{"compound": "PbBaPCl", "space_group": "R3m, #160", "method": "DFT (PBEsol)", "bulk modulus [GPa]": 24}
{"compound": "SiBCP", "space_group": "P3m1", "method": "DFT (r2SCAN)", "volume [Å³/atom]": 11.2}
{"compound": "(001)-oriented VTe surface", "space_group": "P4/nmm, #129", "system": "top layer Te, then 2 V", "method": "r²SCAN+rVV10", "surface energy [J/m2]": 0.18}
{"compound": "MgSrP2O7", "space_group": "P21/c, #14", "method": "DFT (r2SCAN)", "field gradient Vzz (Sr) [×10²¹ V/m²]": 4.33, "field gradient's asymmetry (Sr)": 0.75, "quadrupole coupling size (Sr) [MHz]": 31.9, "highest NQR line (Sr) [MHz]": 5.07, "field gradient Vzz (Mg) [×10²¹ V/m²]": 2.13, "field gradient's asymmetry (Mg)": 0.37}
{"compound": "Rh3BaB2", "space_group": "P6/mmm, #191", "method": "DFT (r2SCAN)", "mean Bader basin volume (Ba) [Å³]": 19.7, "mean Bader basin volume (Rh) [Å³]": 16.1, "mean Bader basin volume (B) [Å³]": 8.2}
{"compound": "K2Sn(NH2)6", "space_group": "R-3", "method": "r²SCAN shifted to the HSE06 gap", "refractive index at 589 nm (across c)": 1.62, "refractive index at 589 nm (along c)": 1.67}
{"compound": "(111)-oriented Al16Pd7Zr6 surface", "space_group": "Fm-3m, #225", "method": "DFT (r2SCAN)", "surface energy [J/m2]": 1.71}
{"compound": "GaP3O9", "space_group": "Cc", "method": "DFT (r2SCAN)", "elastic constant (C46) [GPa]": -0.2}
{"compound": "P6/mmm YSi2(10-10) on R3m InGaZnO4(11-20)", "method": "r²SCAN+rVV10 with HSE06 band edges", "remark": "this method failed a lab check: a barrier's change between two metals on one substrate", "electron barrier [eV]": -0.06, "hole barrier [eV]": 3.04}
{"compound": "LiVPtCd", "space_group": "F-43m", "method": "DFT (r2SCAN)", "elastic constant C44 [GPa]": 67.42, "Poisson's ratio (Hill average)": 0.352, "longitudinal speed of sound in a polycrystal [km/s]": 4.441, "transverse speed of sound in a polycrystal [km/s]": 2.119, "elastic Debye temperature [K]": 288.1}
{"compound": "ordered In0.875Ga0.125P", "space_group": "F-43m, #216", "method": "HSE06 + SOC", "undoped conductivity over relaxation time (900 K) [×10¹⁸ per Ω m s]": 0.00083}
{"compound": "P6/mmm LaCu2 (10-10) on top of Imma Zn2SnO4 (010) [spinel (110)]", "method": "r²SCAN+rVV10", "shortest distance across [Å]": 2.22, "interface dipole [eV]": -1.31}